PET-OMAD-S (machine-learned potential) predicts that monoclinic Mg₂Zn₂CdSe₄Te in Cm (Cm chemical order, 50% hetero-pairs) has an energy relative to the Cm ordering with 47% unlike pairs of -1.265 meV atom⁻¹.